DFT results

Crystal, Symmetry, Case, experiment, Functional, Result
Au4PdTi, C2/m, -, -, r2SCAN, mean Bader effective charge Q_B of Ti 1.60 e; mean Bader effective charge Q_B of Pd -0.13 e; mean Bader effective charge Q_B of Au -0.37 e
La3Bi, Pm-3m, -, -, r2SCAN+rVV10, ⟨V_Bader⟩(La) 28.7 Å^3; ⟨V_Bader⟩(Bi) 41.2 Å^3
TlLiRb2Te2, Ibam, -, -, r2SCAN+rVV10, magnitude of the Li quadrupole coupling constant 0.034 MHz; max. NQR freq. (Li) 0.018 MHz; principal EFG component V_zz at the Tl site -7.06 ×10²¹ V/m²; η of the EFG at Tl 0.26; principal EFG component V_zz at the Te site 4.87 ×10²¹ V/m²; η of the EFG at Te 0.32
Nb4W, I4/m, -0.75% biaxial strain in the (001) plane, -, PBEsol, lowest Γ-point phonon frequency excluding acoustic modes (imaginary reported as negative) 147.9 cm^-1
strontium arsenide, Pnma, -, -, r2SCAN+rVV10, B/G ratio 1.62; longitudinal wave velocity 4.07 km/s; transverse elastic wave velocity v_t 2.37 km/s; Debye velocity 2.63 km/s; characteristic Debye temperature Θ 247 K; lower limit of lattice thermal conductivity 0.49 W/mK
RuV11, Immm, -, -, r2SCAN, average interband contribution to Im(ε) in the 800–2500 nm range 26
"cubic niobium nitride (100) deposited on α-W(110), lattice match 4", -, -, -, r2SCAN+rVV10, work per unit area to separate the interface into two free surfaces 3.24 J/m^2; shortest interfacial contact distance 2.33 angstrom; contact potential difference Φ(NbN) − Φ(W) -1.71 eV
γ′-trinickel aluminide, Pm-3m, "(001) biaxial strain, ε = +1%", unstrained Ni3Al (Pm-3m): density = 7.5 g/cm³, PBEsol, D_calc 7.683 g/cm3; average distance from each atom to its closest neighbor 2.485 angstrom; minimum first-shell coordination distance d_min of Al 2.485 angstrom; longest center-to-vertex distance in the Al coordination polyhedron 2.513 angstrom; relative change in the (001) interplanar spacing -1.282 %